Simulation summary

Ca3AsP (P21/c)
functional: HSE06 + SOC
undoped conductivity σ divided by scattering time τ at 900 K: 0.00058 ×10¹⁸ per Ω m s

Al1 P1 Si1 (P3m1)
functional: r2SCAN + SOC
undoped conductivity σ divided by scattering time τ at 600 K: 4.4e-05 ×10¹⁸ per Ω m s
undoped conductivity σ divided by scattering time τ at 900 K: 0.0052 ×10¹⁸ per Ω m s